Calculated properties

r2SCAN+U gives monoclinic V$_2$MnO$_7$ [C2/m, No. 12] a unit cell volume (40 atoms) of 743.6 Å³.
SevenNet-0 (machine-learned potential) gives monoclinic ScGe [P2$_1$/m, No. 11] a unit cell volume of 77.41 Å³, a number of atoms in the cell of 4 and a volume per atom of 19.35 Å³.
GFN1-xTB (tight binding) predicts that tetragonal TiSi$_5$N$_8$ [I$\bar{4}$, No. 82] has a unit cell volume (Z = 2) of 291.2 Å³.
MS2 gives NaCaCdP [F-43m] a unit cell volume of 368.6 Å³ and a number of formula units Z of 4.
DFT-r2SCAN predicts that tetragonal IrBaK$_2$O$_4$ [I$\bar{4}$m2, No. 119] has a unit cell volume of 281.5 Å³ and a number of formula units Z of 2.
DFT-r2SCAN predicts that SnAs2Te4 [R-3m] has a unit cell volume (hexagonal axes, Z = 3) of 633.1 Å³ and a volume per atom of 30.15 Å³.
rigid-ion Morse (force field) predicts that MgZnO2 [Cm] has a unit cell volume of 189.5 Å³, a number of formula units Z of 4 and a volume per atom of 11.84 Å³.
DFT-PBEsol gives tetragonal Al$_3$CoCu$_2$ [P4/mmm, No. 123] a unit cell volume (Z = 1) of 74.01 Å³ and a volume per atom of 12.33 Å³.
DFT-r2SCAN gives cubic ZnSc$_3$ [Pm$\bar{3}$m, No. 221] a unit cell volume of 84.76 Å³, a number of formula units Z of 1 and a volume per atom of 21.19 Å³.
DFT-PBEsol gives orthorhombic ZnHg$_3$CdSe$_5$ [Imm2, No. 44] a unit cell volume of 548.7 Å³, a number of formula units Z of 2 and a volume per atom of 27.43 Å³.
DFT-PBEsol predicts that L21 Zn$_2$AuCu has a unit cell volume of 222.9 Å³ and a number of atoms in the cell of 16.
DFT-r2SCAN predicts that orthorhombic CoCu$_2$Ge [Pmmn, No. 59] has a unit cell volume (Z = 2) of 95.92 Å³ and a volume per atom of 11.99 Å³.
MACE-MPA-0 (machine-learned potential) predicts that monoclinic Si [C2/m, No. 12] has a unit cell volume (16 atoms) of 339.2 Å³.
DFT-PBE gives NiAg [R-3m] a unit cell volume (hexagonal axes) of 86.30 Å³ and a number of atoms in the cell of 6.
HISS+SOC gives tetragonal GaSc$_4$N$_5$ [I4/m, No. 87] a unit cell volume of 217.4 Å³ and a number of atoms in the cell of 20.
DFT-PBEsol predicts that IrB2 [Pmmn] has a unit cell volume of 56.40 Å³ and a number of atoms in the cell of 6.